Computed values

Cl2 H2 Si1 (space group Cmc2<sub>1</sub>)
functional: r2SCAN+D4
ρ<sub>calc</sub>: 1.50 g/cm³
energy relative to the most stable decomposition products: 5 meV/atom

TiBe2H2 (space group P6/mmm)
functional: PBE
ρ<sub>calc</sub>: 3.12 g/cm³
energy relative to the most stable decomposition products: 169 meV/atom
cohesive energy: 3.61 eV atom⁻¹
density of states at the Fermi energy: 0.16 per eV per atom

platinum(IV) sulfide (space group P2<sub>1</sub>/c)
functional: r2SCAN+D4
ρ<sub>calc</sub>: 7.27 g/cm³
energy relative to the most stable decomposition products: 53 meV/atom
experimental value: PtS2 (hexagonal, P-3m1): density 7.85 g/cm³ (298 K)

MnFeO3 (space group C2)
functional: r2SCAN+U
ρ<sub>calc</sub>: 5.18 g/cm³
energy relative to the most stable decomposition products: 31 meV/atom
experimental value: MnFeO3 (bixbyite, Ia-3): density 4.945 g/cm³

Cd5 Ni3 Sr1 (space group I4mm)
functional: r2SCAN
ρ<sub>calc</sub>: 7.86 g/cm³
cohesive energy: 2.38 eV atom⁻¹
density of states at the Fermi energy: 0.613 per eV per atom

Co5 Pt2 V1 (space group Amm2)
functional: r2SCAN
ρ<sub>calc</sub>: 12.48 g/cm³
energy relative to the most stable decomposition products: 35 meV/atom
cohesive energy: 5.15 eV atom⁻¹
density of states at the Fermi energy: 0.46 per eV per atom

Al2 Mg1 (space group P-62m)
functional: r2SCAN
ρ<sub>calc</sub>: 2.26 g/cm³
cohesive energy: 2.91 eV atom⁻¹
density of states at the Fermi energy: 0.307 per eV per atom

LaTiSbO6 (space group P312)
functional: r2SCAN
ρ<sub>calc</sub>: 5.48 g/cm³
cohesive energy: 5.98 eV atom⁻¹

Li1 Mn1 Na1 Se2 (space group P3m1)
functional: r2SCAN+rVV10
ρ<sub>calc</sub>: 3.78 g/cm³
energy relative to the most stable decomposition products: -14 meV/atom
cohesive energy: 3.54 eV atom⁻¹

Cd1 Cl6 Cs2 Pd1 (space group Fm-3m)
functional: r2SCAN
ρ<sub>calc</sub>: 4.20 g/cm³
cohesive energy: 2.98 eV atom⁻¹

Ba3Ni2TaO9 (space group Cm)
functional: r2SCAN+U
ρ<sub>calc</sub>: 6.92 g/cm³
energy relative to the most stable decomposition products: 38 meV/atom

Mn1 Rb2 Se2 (space group Ibam)
functional: r2SCAN
ρ<sub>calc</sub>: 3.86 g/cm³
energy relative to the most stable decomposition products: -39 meV/atom
cohesive energy: 3.24 eV atom⁻¹

cubic antiperovskite Rb<sub>3</sub>OBr
functional: r2SCAN
ρ<sub>calc</sub>: 3.56 g/cm³
energy relative to the most stable decomposition products: 13 meV/atom
cohesive energy: 2.71 eV atom⁻¹

Li1 O6 Sc1 Te2 (space group R3)
functional: r2SCAN
ρ<sub>calc</sub>: 4.22 g/cm³
energy relative to the most stable decomposition products: 93 meV/atom
cohesive energy: 4.62 eV atom⁻¹

K3 La2 Sb3 (space group Cmcm)
functional: r2SCAN+rVV10
ρ<sub>calc</sub>: 3.74 g/cm³
energy relative to the most stable decomposition products: 223 meV/atom
cohesive energy: 3.26 eV atom⁻¹

RbScMo2O8 (space group P-3m1)
functional: r2SCAN
ρ<sub>calc</sub>: 3.38 g/cm³
cohesive energy: 5.81 eV atom⁻¹